DFT results

With r2SCAN+rVV10, we obtain for PtSc6Cl10 in P-1, no. 2 a volume of the unit cell (Z = 1) of 402.2 Å³.